Experiment gives SrF2 (Fm-3m) a zone-centre TO phonon of 217 cm⁻¹ (fluorite). According to LDA, strontiofluorite (strontium difluoride) has a zone-centre transverse optical phonon frequency of 236 1/cm.